Computed values

r²SCAN run on Ir₂Mn in No. 164 finished: twist of the spin spiral = 880 ° per nm, period of the spin spiral = 4 Å, angle from collinear of the spiral's nearest spins that turn = 60 °